Computed values

Al3 B4 Dy1 O12 (#155) by DFT (r2SCAN) → optical permittivity ε_opt 3.08, ionic contribution to the dielectric constant 7.16, refractive index n 1.76, birefringence magnitude 0.073, normal-incidence reflectivity from ε_∞ 0.075, α_e 17.6 Å³ per formula unit